When monoclinic SrInGe [C2/m] is calculated with r²SCAN, the ⟨q_Bader⟩(Sr) is 1.35 e, the ⟨q_Bader⟩(In) is -0.14 e and the ⟨q_Bader⟩(Ge) is -1.21 e. When triclinic Ra4VN4 [P-1] is calculated with r2SCAN+rVV10, the ⟨q_Bader⟩(Ra) is 1.22 e, the ⟨q_Bader⟩(V) is 1.85 e and the ⟨q_Bader⟩(N) is -1.68 e. We ran r²SCAN on monoclinic Pd3PtZn [C2/c] and found that its ⟨q_Bader⟩(Pd) is -0.09 e, its ⟨q_Bader⟩(Pt) is -0.38 e and its ⟨q_Bader⟩(Zn) is 0.63 e. When paraelectric barium aluminate is calculated with r²SCAN, the ⟨q_Bader⟩(Ba) is 1.64 e, the ⟨q_Bader⟩(Al) is 2.56 e and the ⟨q_Bader⟩(O) is -1.69 e.